According to DFT-r2SCAN, CaNiGeSi2 (I4mm) has an average volume per atom of 16.6 Å³/atom.